Calculated properties

| Compound | Space group | System | Method | Result |
|---|---|---|---|---|
| dicalcium stannide (100) grown on rhombohedral gallium oxide (10-11) | - | - | r2SCAN+rVV10 with HSE06 band edges | valence-band offset (Ca2Sn minus Ga2O3) 4.38 eV; conduction-band offset (Ca2Sn minus Ga2O3) 0.12 eV |
| Al10O19Si2 | #6 | free carriers (electrons) | HSE06 + SOC | thermopower at 900 K for a doping level of 1e+18 cm⁻³ -560 μV K⁻¹; thermopower at 900 K for a doping level of 1e+19 cm⁻³ -362 μV K⁻¹; thermopower at 900 K for a doping level of 1e+20 cm⁻³ -170 μV K⁻¹ |